First-principles data

| Formula | Symmetry | Method | Result |
|---|---|---|---|
| tetragonal K2Li4Te3 | I4/mmm, #139 | r2SCAN | unit-cell volume 498.2 Å³; number of formula units Z 2; volume per atom 27.68 Å³ |
| PbS | Pnma | r²SCAN+rVV10 | unit-cell volume 209.6 Å³; number of atoms in the cell 8; volume per atom 26.20 Å³ |
| trigonal GaAl2P3 | P3m1, #156 | PBEsol | unit-cell volume 122.1 Å³; number of atoms in the cell 6; volume per atom 20.35 Å³ |
| marcasite FeTe2 | Pnnm | PBEsol | unit-cell volume 122.2 Å³; number of formula units Z 2 |
| monoclinic AlGa3P3As | Pm, #6 | PET-OMAD-S (machine-learned potential) | unit-cell volume 166.4 Å³; number of formula units Z 1; volume per atom 20.80 Å³ |
| orthorhombic SrNbO3 | - | r²SCAN+rVV10 | unit-cell volume (Z = 4) 259.6 Å³; volume per atom 12.98 Å³ |
| CdAsP | I212121 | LDA | unit-cell volume 271.4 Å³; number of atoms in the cell 12 |
| InSb3Te6 | R3m | PBE+D3(BJ) | unit-cell volume (hexagonal axes) 932.2 Å³; number of atoms in the cell 30 |
| tetragonal Mg2ZrCu4Ge | P4/mmm, #123 | PBEsol | unit-cell volume 120.5 Å³; number of atoms in the cell 8 |
| monoclinic Cs2NaMn3F12 | C2/m, #12 | PBE | unit-cell volume 657.4 Å³; number of formula units Z 2; volume per atom 18.26 Å³ |
| trigonal SrPb2Te3 | P-3m1, #164 | r2SCAN | unit-cell volume (6 atoms) 216.0 Å³ |
| hexagonal MoGe2 | P6222, #180 | r2SCAN | unit-cell volume 135.3 Å³; number of formula units Z 3 |